First-principles data

When Y2Ru3 (Cmce) is calculated with r2SCAN, the volume-normalized absorption cross section of a small nanosphere in water (400–700 nm) is 10 μm²/μm³ and the volume-normalized absorption cross section of a small nanosphere in water (700–1350 nm) is 3.8 μm²/μm³.